[DFT-PBEsol] Mg6Zn2S3O2SeTe2 (space group #25): atomic volume = 20.9 Å³/atom
[hybrid DFT (HSE06)] CsBrF2 (space group #194): formation energy per atom = -1.83 eV per atom
[r2SCAN with HSE06 band edges] SrCuSbOSe2 (space group #11), substitutional fluorine impurity at the oxygen site (F_O): (1+/0) level relative to the valence band maximum = 1.16 eV, (1+/0) level's depth below the conduction band minimum = 0.70 eV, (0/1−) level relative to the valence band maximum = 1.49 eV, (0/1−) level's depth below the conduction band minimum = 0.37 eV
[r2SCAN+rVV10 with HSE06 band edges] P63/mmc MoS2(0001) on P42/mnm MgF2(100), fit 2: valence band lineup (MoS2 measured from MgF2) = 5.94 eV, conduction band lineup (MoS2 measured from MgF2) = -2.25 eV